- Li2TaSbO6 [P2/c]: r2SCAN cell volume V (Z = 2) 219.2 Å³
- Hf2CrAg [P4/mmm, No. 123]: vdW-DF3-opt2 unit cell volume 71.40 Å³, number of atoms in the cell 4
- Sr2TiZrO6 [I4/m]: PBEsol cell volume V (20 atoms) 257.2 Å³
- Mg5SSe2Te2 [Imm2, No. 44]: LDA unit-cell volume (20 atoms) 555.9 Å³, volume per atom 27.79 Å³